Calculated properties

Calculations on LaPBr [C2/m] with r2SCAN+rVV10 yield an exfoliation energy of 14.0 meV/Å².
With r²SCAN, we obtain for Ni4YNaB4 [C2] a density of 5.52 g/cm³, an energy above competing phases of 106 meV/atom, a cohesive energy of 5.20 eV/atom and a states at Fermi level of 0.18 per eV per atom.
With GFN1-xTB (tight binding), we obtain for ordered Zr0.25Ti0.75O2 [Immm] (-1% biaxial strain in the (001) plane) a hole mass (harmonic mean over directions) of 0.878 m_e, an energy relative to the unstrained cell of 2.529 meV/atom and a mean in-plane stress, positive in tension of -4.281 GPa.
When unstrained AlN (hexagonal, P63mc) is measured, the band gap is 6.0 eV. Calculations on wurtzite AlN [P63mc] (+2.4% uniaxial strain along [1-100]) with GW (G₀W₀@PBE) yield a computed band gap of 5.74 eV.
Calculations on RbSeO2F [P31] (no spin) with r²SCAN yield an energy of formation of -1.66 eV per atom.
Calculations on TiBe3N3 [P-6m2] with r2SCAN+rVV10, for the best-conducting or the mean polarisation yield a photon energy at which transitions between bands give an ε2 of 1 for the best-conducting or the mean polarisation of 1.75 eV.
With r²SCAN, we obtain for Pb4Cs4Cl3F9 [P4mm] a density of 5.10 g/cm³, an energy above competing phases of 35 meV/atom and a cohesive energy of 3.76 eV/atom.
In the lab, Na3PO4 (P-421c) shows a cohesive energy of 3550.7 kJ/mol (enthalpy of atomisation at 298 K). With r2SCAN+rVV10, we obtain for Na3PO4 [I-42m] a density of 2.55 g/cm³, an energy above competing phases of 45 meV/atom and a cohesive energy of 4.65 eV/atom.
With an optimally tuned hybrid (PBE-based), we obtain for double perovskite InAgCs2Br6 [Fm-3m] a tuned share of exact exchange at short range of 43.3 % and a spread of the Wannier function that it's tuned on of 1.91 Å².
Calculations on delafossite RhAgO2 [R-3m] with rSCAN (remark: doubtful) yield a hole mass (harmonic mean over directions) of 2.231 m_e.
Calculations on PbHgSiTe4 [I-4] with r2SCAN+rVV10 yield a density of 6.94 g/cm³ and a cohesive energy of 2.83 eV/atom.
In experiments on CrMnRbF6 (cubic, Fd-3m), the density is 3.768 g/cm³ (X-ray density). With r2SCAN+U, we obtain for CrMnRbF6 [F-43m] a density of 3.83 g/cm³.
Calculations on Mg2Pd [I4/mmm] with r²SCAN yield a share of sunlight that a flat surface absorbs of 25 %, a plasmonic quality −ε1/ε2 at 532 nm of 0.34, a reflectance at 532 nm of 50 % and a transmittance of daylight through a film 10 nm thick of 41 %.
Calculations on ThHfN2 [R-3m] with r²SCAN yield a density of 12.95 g/cm³, an energy above competing phases of 22 meV/atom, a cohesive energy of 7.27 eV/atom and a states at Fermi level of 0.26 per eV per atom.
With LDA, we obtain for TiTaPN [I-4m2] an energy of formation of -1.01 eV per atom.
Calculations on Sc2CuS3Cl [R-3m] with r2SCAN+D3 yield an energy of formation of -1.82 eV per atom.